MgTiAuAg [F-43m] by TM => energy of formation -0.2 eV per atom
VRhSb [F-43m] by r2SCAN => net moment 0.0 μB per atom
LiGe2N3 [Cmc2_1] by r2SCAN (remark: signs depend on the cell's orientation) => Pockels coefficient (r13) -0.73 pm/V, Pockels coefficient (r23) -0.53 pm/V, Pockels coefficient (r51) -0.51 pm/V, Pockels coefficient (r33) -0.23 pm/V, Pockels coefficient (r42) -0.11 pm/V
BeHg4Se5 [I-4], (001) plane strained biaxially by +2% by vdW-DF2 (remark: without LO-TO splitting) => top optical phonon 361 cm⁻¹
Cs3La2YTe6 [C2/m] by r2SCAN+rVV10 shifted to the HSE06 gap => calculated onset above band gap 0.59 eV, onset of direct absorption at 10 per μm 2.82 eV, direct absorption at 589 nm 0.00 per μm, efficiency of an ideal solar cell 0.5 μm thick by direct absorption 6.7 %
6H-perovskite LiBa3Os2O9 by r2SCAN => wavelength (dip in reflectance) 480 nm, reflectance (dip in reflectance) 15 %
BaCu2GeSe4 [P3121], F on Se's site, site 6c at 0.04 0.53 0.05, in the growth that favours it most by r2SCAN+rVV10 with HSE06 band edges => formation energy with Fermi level in mid gap 1.91 eV
cotunnite-type CaF2, sulfur dopant on a fluorine site, 4c position, (x, y, z) = (0.48, 0.25, 0.84) by r2SCAN with HSE06 band edges (remark: further charges may be stable) => emission width at 300 K (electron capture at charge 0) 0.72 eV
La2ScSn [P4/mmm] by r2SCAN => states at Fermi level with spin-orbit coupling 1.21 per eV per atom
Sr11Ru4O24 [I4_1/a] by r2SCAN => electrons per atom (filled shells, Ru 4d) 5.3, band centre from the valence band top (filled shells, Ru 4d) -5.19 eV, electrons per atom (filled shells, O 2p) 5.0, band centre from the valence band top (filled shells, O 2p) -2.41 eV
La4AgGeO [Cmcm] by r2SCAN => width of hyperbolic range 0.00 eV, mean interband ε2 from 800 to 2500 nm 31
LiNb3O8 [Cmcm], electrons by HSE06 + SOC => Seebeck coefficient at 900 K (doping 1e+18 per cm³) -685 μV/K, Seebeck coefficient at 900 K (doping 1e+19 per cm³) -486 μV/K, Seebeck coefficient at 900 K (doping 1e+20 per cm³) -289 μV/K, Seebeck coefficient at 900 K (doping 1e+21 per cm³) -99 μV/K